Simulation summary

Compound & Symmetry & Functional & Remark & CBM effective mass [m0] \\
\hline
LaMoBO6 & P21 & r2SCAN & - & 6.40 \\
Ba$_{2}$Cu$_{3}$O$_{6}$Tm & P4/mmm & r2SCAN & - & 1.00 \\
Cl$_{8}$Cs$_{3}$KMn$_{2}$ & P-3m1 & r²SCAN+U+rVV10 & - & 0.58 \\
F$_{7}$K$_{3}$W & Cm & r²SCAN+U & - & 0.66 \\
Ca$_{2}$N$_{4}$TiZr & P4mm & LDA & doubtful & 0.29 \\
KPaPtS$_{3}$ & Cmcm & r2SCAN & - & 10.00 \\
C$_{17}$H$_{13}$AgClN$_{3}$S & P-1 & r²SCAN+rVV10 & - & 7.20 \\
BaIS & C2/m & r²SCAN+rVV10 & - & 0.78 \\
GdO$_{24}$Y$_{15}$ & C2 & r2SCAN & - & 0.62 \\
scheelite-type zirconium germanate & - & r2SCAN & - & 1.20 \\
Rb2Pb3O6 & C2/m & r2SCAN & - & 2.80 \\
Cl$_{4}$Cs$_{2}$F$_{2}$Mn & I4/mmm & r²SCAN+U+rVV10 & - & 5.00 \\
Bi$_{4}$Mg$_{5}$Sr & P-3m1 & r2SCAN & - & 0.27 \\
KRhS2 & P-3m1 & r2SCAN & - & 0.46 \\
AgS$_{2}$Y & P2/m & r²SCAN+D3(BJ) & doubtful & 0.82 \\
BiIn$_{2}$IrO$_{8}$ & Cmmm & r2SCAN & - & 4.70 \\